Computed values

Calculations on monoclinic AgCd₅ (Cm) with r²SCAN, harmonic, at constant volume yield a C_V(298 K) from r2SCAN harmonic phonons of 147.6 J/(mol K). With r²SCAN+rVV10, we obtain for orthorhombic La₆CoAs₂ (Pmc2₁) a formation energy relative to the convex hull of 70 meV atom⁻¹, a crystal binding energy relative to isolated atoms of 4.82 eV atom⁻¹, a density of states at the Fermi level of 0.77 per eV per atom, a γ_band of 16.29 mJ/(mol K²) and a density of 6.96 g/cc. Calculations on orthorhombic VIrPt₂ (Ama2) with r2SCAN yield a formation energy relative to the convex hull of 63 meV atom⁻¹, a crystal binding energy relative to isolated atoms of 6.26 eV atom⁻¹, a density of states at the Fermi level of 0.85 per eV per atom, a γ_band of 8.04 mJ/(mol K²), a density of 18.31 g/cc and a formation energy with SOC of -0.462 eV atom⁻¹. Calculations on the marcasite-type RuN₂ (100) surface (t_film = 4.1 Å) with PBEsol+DMFT yield a Sommerfeld constant of 5.322 mJ/(mol K²). With r2SCAN, we obtain for cubic Ni₂MnGa (Fm-3m) a formation energy relative to the convex hull of 11 meV atom⁻¹, a crystal binding energy relative to isolated atoms of 4.22 eV atom⁻¹, a density of states at the Fermi level of 0.81 per eV per atom, a γ_band of 7.68 mJ/(mol K²) and a density of 8.37 g/cc. As measured, Ni2MnGa (Fm-3m) has a density of 8.09 g/cm³ (L21, powder, X-ray density from cell 5.835 A, X-ray diffraction). Calculations on tetragonal MgFe(SeO₄)₂ (I-4m2) with r²SCAN+U yield a 50 K vibrational entropy of 19 J/(mol K), a 100 K vibrational entropy of 70 J/(mol K), a 200 K vibrational entropy of 169 J/(mol K), a 298 K vibrational entropy of 251 J/(mol K), a 600 K vibrational entropy of 425 J/(mol K) and a 1000 K vibrational entropy of 568 J/(mol K). Calculations on karelianite (V₂O₃) ((11-20) biaxial strain, ε = -1%) with PBEsol+DMFT yield a Sommerfeld constant of 39.095 mJ/(mol K²). With r2SCAN, we obtain for orthorhombic Rh₂PdZn₃ (Cmmm) a formation energy relative to the convex hull of 1 meV atom⁻¹, a crystal binding energy relative to isolated atoms of 3.75 eV atom⁻¹, a density of states at the Fermi level of 0.38 per eV per atom, a γ_band of 5.40 mJ/(mol K²) and a density of 10.45 g/cc. Calculations on NiAl (Pmmn) with PBEsol+DMFT yield a Sommerfeld constant of 2.628 mJ/(mol K²). Calculations on tetragonal Cs₂RhBr₂Cl₄ (I4/mmm) with r²SCAN+rVV10 yield a formation energy relative to the convex hull of 25 meV atom⁻¹, a crystal binding energy relative to isolated atoms of 3.18 eV atom⁻¹, a density of states at the Fermi level of 0.64 per eV per atom, a γ_band of 13.59 mJ/(mol K²) and a density of 4.19 g/cc. With r²SCAN+rVV10, we obtain for monoclinic FeV₅Te₁₂ (P2₁/m) a formation energy relative to the convex hull of 94 meV atom⁻¹, a crystal binding energy relative to isolated atoms of 3.69 eV atom⁻¹, a density of states at the Fermi level of 0.38 per eV per atom, a γ_band of 16.2 mJ/(mol K²), a density of 6.53 g/cc and a formation energy with SOC of -0.378 eV atom⁻¹. With a learned potential, harmonic, on a structure that the potential relaxed and DFT didn't, we obtain for orthorhombic LiNb₃ (Cmme) an upper edge divided by lower edge of the lowest-frequency gap in the phonon spectrum computed with a machine-learning force field (1 without a gap) of 1, a zero-point vibrational energy (ZPVE) from a machine-learning interatomic potential of 31.9 meV atom⁻¹ and a vibrational entropy at 298 K from a machine-learning potential of 132.4 J/(mol K). Calculations on Rh4IrZn (Pmmm) with r2SCAN yield a formation energy relative to the convex hull of 65 meV atom⁻¹, a crystal binding energy relative to isolated atoms of 5.15 eV atom⁻¹, a density of states at the Fermi level of 1.21 per eV per atom, a γ_band of 17.16 mJ/(mol K²), a density of 13.47 g/cc and a formation energy with SOC of -0.099 eV atom⁻¹. With r²SCAN+rVV10, we obtain for amorphous (ZrO₂)₀.₆₀₉(La₂O₃)₀.₁₄₉(TiO₂)₀.₁₃₈(SiO₂)₀.₁₀₃ (remark: a learned potential made the glass) a S_vib at T = 300 K of 2.38 k_B per atom and a ZPE of 68.3 meV atom⁻¹. Calculations on tetragonal BaCoSn₃ (I4mm) with PBEsol+DMFT yield a Sommerfeld constant of 7.515 mJ/(mol K²). Calculations on monoclinic RbCuPaTe₄ (P2₁/m) with r²SCAN+rVV10 yield a formation energy relative to the convex hull of 9 meV atom⁻¹, a crystal binding energy relative to isolated atoms of 3.97 eV atom⁻¹, a density of states at the Fermi level of 0.16 per eV per atom, a γ_band of 2.73 mJ/(mol K²), a density of 6.70 g/cc and a formation energy with SOC of -0.857 eV atom⁻¹. With PET-OMAD-S (machine-learned potential), we obtain for cubic CaH₂ (Fm-3m) an average linear thermal expansion coefficient at 300 K of 16.55 ×10⁻⁶ K⁻¹, an average Grüneisen parameter at 300 K of 1.366, a heat capacity C_p at 300 K of 38.88 J/(mol K) and a 298.15 K entropy of 35.85 J/(mol K). When CaH2 (Pnma) is measured, the heat capacity is 41 J/(mol K) (single crystal, 298 K) and the standard entropy is 41.8 J/(mol K) (298 K). Calculations on rhombohedral LaRu₃Si₇ (R-3c) with r2SCAN yield a formation energy relative to the convex hull of 132 meV atom⁻¹, a crystal binding energy relative to isolated atoms of 5.56 eV atom⁻¹, a density of states at the Fermi level of 0.32 per eV per atom, a γ_band of 8.1 mJ/(mol K²) and a density of 6.20 g/cc. Calculations on rhombohedral FeGa (R-3m) with r2SCAN yield a formation energy relative to the convex hull of 11 meV atom⁻¹, a crystal binding energy relative to isolated atoms of 3.86 eV atom⁻¹, a density of states at the Fermi level of 0.48 per eV per atom, a γ_band of 2.28 mJ/(mol K²) and a density of 7.85 g/cc. Calculations on LaRhGa2Si (Imm2) with r2SCAN yield a formation energy relative to the convex hull of 98 meV atom⁻¹, a crystal binding energy relative to isolated atoms of 4.71 eV atom⁻¹, a density of states at the Fermi level of 0.43 per eV per atom, a γ_band of 5.00 mJ/(mol K²) and a density of 7.31 g/cc. With r2SCAN, we obtain for Ba8Bi6O21 (P-1) a formation energy relative to the convex hull of 4 meV atom⁻¹, a crystal binding energy relative to isolated atoms of 4.62 eV atom⁻¹, a density of states at the Fermi level of 0.11 per eV per atom, a γ_band of 9.1 mJ/(mol K²), a density of 7.57 g/cc and a formation energy with SOC of -1.977 eV atom⁻¹. Calculations on tetragonal CaCuN (P4₂/mmc) with r2SCAN yield a 50 K vibrational entropy of 5.1 J/(mol K), a 100 K vibrational entropy of 20.7 J/(mol K), a 200 K vibrational entropy of 52.2 J/(mol K), a 298 K vibrational entropy of 76.2 J/(mol K), a 600 K vibrational entropy of 123.6 J/(mol K) and a 1000 K vibrational entropy of 160.5 J/(mol K). Calculations on rhombohedral Rh₂AgB (R3m) with r2SCAN yield a formation energy relative to the convex hull of 82 meV atom⁻¹, a crystal binding energy relative to isolated atoms of 5.14 eV atom⁻¹, a density of states at the Fermi level of 0.49 per eV per atom, a γ_band of 4.64 mJ/(mol K²) and a density of 10.31 g/cc. With r²SCAN+U, we obtain for tetragonal NiCoGaO₄ (P4₁22) a C_V at 50 K of 9.1 J/(mol K), a C_V at 100 K of 37.8 J/(mol K), a C_V at 200 K of 93.1 J/(mol K), a C_V at 298 K of 125.3 J/(mol K), a C_V at 600 K of 159.6 J/(mol K) and a C_V at 1000 K of 168.7 J/(mol K). Calculations on tetragonal Hf₂ZrRh (P4/mmm) with r2SCAN yield a formation energy relative to the convex hull of 30 meV atom⁻¹, a crystal binding energy relative to isolated atoms of 6.42 eV atom⁻¹, a density of states at the Fermi level of 0.86 per eV per atom, a γ_band of 8.08 mJ/(mol K²), a density of 11.58 g/cc and a formation energy with SOC of -0.462 eV atom⁻¹. Calculations on amorphous Ge₁₃Sb₅₄Te₃₃ with r²SCAN+rVV10 (remark: a learned potential made the glass) yield a S_vib at T = 300 K of 5.76 k_B per atom and a ZPE of 18.9 meV atom⁻¹. With r2SCAN, we obtain for tetragonal HgIn₈ (I4/mmm) a crystal binding energy relative to isolated atoms of 2.18 eV atom⁻¹, a density of states at the Fermi level of 0.43 per eV per atom, a γ_band of 9.09 mJ/(mol K²), a density of 7.98 g/cc and a formation energy with SOC of 0.001 eV atom⁻¹. Calculations on tetragonal Ba₂Pd₃Sn₄Bi (P-4m2) with r2SCAN yield a formation energy relative to the convex hull of 105 meV atom⁻¹, a crystal binding energy relative to isolated atoms of 3.79 eV atom⁻¹, a density of states at the Fermi level of 0.45 per eV per atom, a γ_band of 10.7 mJ/(mol K²), a density of 8.03 g/cc and a formation energy with SOC of -0.613 eV atom⁻¹. With r2SCAN, we obtain for monoclinic Ba₈PdPt₂Au (P2/m) a formation energy relative to the convex hull of 0.0 meV atom⁻¹, a crystal binding energy relative to isolated atoms of 3.55 eV atom⁻¹, a density of states at the Fermi level of 0.44 per eV per atom, a γ_band of 12.6 mJ/(mol K²), a density of 5.47 g/cc and a formation energy with SOC of -0.595 eV atom⁻¹. With r²SCAN+rVV10, we obtain for orthorhombic Ba₃NbAs₄ (Pnma) a formation energy relative to the convex hull of 25 meV atom⁻¹, a crystal binding energy relative to isolated atoms of 4.37 eV atom⁻¹, a density of states at the Fermi level of 0.13 per eV per atom, a γ_band of 2.48 mJ/(mol K²) and a density of 5.36 g/cc. With r2SCAN, we obtain for wurtzite-derived ZnTiN₂ a 50 K vibrational entropy of 3.6 J/(mol K), a 100 K vibrational entropy of 16.8 J/(mol K), a 200 K vibrational entropy of 46.0 J/(mol K), a 298 K vibrational entropy of 71.6 J/(mol K), a 600 K vibrational entropy of 130.0 J/(mol K) and a 1000 K vibrational entropy of 178.4 J/(mol K). Calculations on monoclinic MnAu₃Zn (P2₁/m) with r2SCAN yield a formation energy relative to the convex hull of 21 meV atom⁻¹, a crystal binding energy relative to isolated atoms of 3.25 eV atom⁻¹, a density of states at the Fermi level of 0.27 per eV per atom, a γ_band of 3.25 mJ/(mol K²), a density of 14.44 g/cc and a formation energy with SOC of -0.263 eV atom⁻¹.